[r2SCAN] ordered Mg0.5Cd0.5S (space group P3m1): P_s = 53.9 μC/cm2, upper bound on the polarization switching barrier = 71.8 meV atom⁻¹, upper bound to the double-well depth of the polar distortion = 71.8 meV atom⁻¹, intrinsic coercive field E_c (upper bound) = 24.1 MV/cm, energy of the nonpolar reference structure relative to the polar phase = 71.8 meV atom⁻¹